1. SrCaNi3 (P3m1): r2SCAN+rVV10 lightness in the CIE L*a*b* color space 75, a* value 5, CIELAB yellow-blue coordinate b* 2, chroma (C*_ab) 5
2. La₄Cu₅Sb₈ (P4mm, No. 99): r2SCAN meta-GGA lightness in the CIE L*a*b* color space 76, a* value 1, CIELAB yellow-blue coordinate b* -1, chroma (C*_ab) 1
3. Ir₂Ga (C2/m, No. 12): r2SCAN meta-GGA lightness in the CIE L*a*b* color space 82, a* value -1, CIELAB yellow-blue coordinate b* 5, chroma (C*_ab) 5
4. Nb₂WSeS₅ (Cm, No. 8): r2SCAN+rVV10 lightness in the CIE L*a*b* color space 62, a* value -1, CIELAB yellow-blue coordinate b* -10, chroma (C*_ab) 10
5. Nb4AlSb2 (I4/mcm): r2SCAN meta-GGA lightness in the CIE L*a*b* color space 78, a* value 0.00, CIELAB yellow-blue coordinate b* 1, chroma (C*_ab) 1
6. Nb₄ZnC₂S (P-6m2, No. 187): r2SCAN meta-GGA lightness in the CIE L*a*b* color space 75, a* value 5, CIELAB yellow-blue coordinate b* -1, chroma (C*_ab) 5
7. HfNb₂C₃ (Immm, No. 71): r2SCAN meta-GGA lightness in the CIE L*a*b* color space 64, a* value 7, CIELAB yellow-blue coordinate b* 2, chroma (C*_ab) 8
8. strontium digallide (SrGa₂) (Imma, No. 74): r2SCAN meta-GGA lightness in the CIE L*a*b* color space 81, a* value -3, CIELAB yellow-blue coordinate b* -4, chroma (C*_ab) 5
9. NbW₂Mo (Fm-3m, No. 225): r2SCAN meta-GGA lightness in the CIE L*a*b* color space 80, a* value 2, CIELAB yellow-blue coordinate b* 2, chroma (C*_ab) 2
10. Hf2Ni2Sn (P4/mbm): r2SCAN meta-GGA lightness in the CIE L*a*b* color space 78, a* value 0.00, CIELAB yellow-blue coordinate b* 3, chroma (C*_ab) 3
11. Ba2Pd6SbAs (R-3m): r2SCAN meta-GGA lightness in the CIE L*a*b* color space 75, a* value -2, CIELAB yellow-blue coordinate b* 3, chroma (C*_ab) 4
12. CuAu6 (P4/mmm): r2SCAN meta-GGA lightness in the CIE L*a*b* color space 82, a* value 3, CIELAB yellow-blue coordinate b* 8, chroma (C*_ab) 8
13. Mg₃Ag₂Zn₂P₄ (P-3m1, No. 164): r2SCAN meta-GGA lightness in the CIE L*a*b* color space 71, a* value -1, CIELAB yellow-blue coordinate b* -5, chroma (C*_ab) 5
14. TaWIr₂ (P4/mmm, No. 123): r2SCAN meta-GGA lightness in the CIE L*a*b* color space 78, a* value -3, CIELAB yellow-blue coordinate b* -2, chroma (C*_ab) 4
15. ordered Zr₀.₅Ti₀.₅Pt₃ (P6₃/mmc, No. 194): r2SCAN meta-GGA lightness in the CIE L*a*b* color space 82, a* value -1, CIELAB yellow-blue coordinate b* -2, chroma (C*_ab) 2
16. ThCo2Ge2 (I4/mmm): r2SCAN meta-GGA lightness in the CIE L*a*b* color space 71, a* value -2, CIELAB yellow-blue coordinate b* 1, chroma (C*_ab) 2